Calculated properties

## LN-type ZnTiO₃
PET-OMAD-S+D3(BJ) (machine-learned potential) results
cell volume (hexagonal axes, Z = 6): 300.0 Å³

## SrYGa (No. 139)
r2SCAN results
cell volume: 386.5 Å³
number of formula units Z: 4

## Ag₂ScGaSe₄ (No. 82)
r2SCAN+rVV10 results
cell volume: 413.4 Å³
number of formula units Z: 2

## BaNi₂Sn₂ (No. 12)
r2SCAN results
cell volume: 233.2 Å³
number of atoms in the cell: 10

## Ca₃CdO₄ (No. 47)
MACE-MPA-0 (machine-learned potential) results
cell volume: 111.6 Å³
number of formula units Z: 1

## Nb₂Zr₂C₃ (No. 160)
PET-OMAD-S (machine-learned potential) results
cell volume (hexagonal axes): 279.5 Å³
number of formula units Z: 3

## delafossite CuAlO₂ (No. 166)
PBE+D3(BJ) results
cell volume (hexagonal axes): 119.8 Å³
number of formula units Z: 3

## GaAlN₂ (No. 156)
PBEsol results
cell volume: 43.68 Å³
number of formula units Z: 1
volume per atom: 10.92 Å³

## BaAl₂ZrO₆ (No. 2)
r2SCAN results
cell volume: 282.4 Å³
number of formula units Z: 2

## Gd₁₂Nb₃PO₂₈ (No. 12)
r2SCAN results
cell volume (Z = 2): 1170 Å³

## Sc2Mg2Ni (I4/mmm)
r2SCAN+rVV10 results
cell volume (10 atoms): 199.3 Å³
volume per atom: 19.93 Å³

## Nd₃Ni₁₃B₂ (No. 191)
PBE results
cell volume (Z = 1): 238.1 Å³
volume per atom: 13.23 Å³

## YScAl₄ (No. 216)
PBEsol results
cell volume: 451.8 Å³
number of formula units Z: 4
volume per atom: 18.83 Å³

## In₂GaAs₃ (No. 156)
HSE06 results
cell volume: 319.0 Å³
number of formula units Z: 2
volume per atom: 26.59 Å³

## ZnSb₂O₆ (No. 136)
optB86b-vdW results
cell volume (18 atoms): 208.8 Å³
volume per atom: 11.60 Å³

## CsKLaBiTe₄ (No. 10)
PBEsol results
cell volume (Z = 1): 314.7 Å³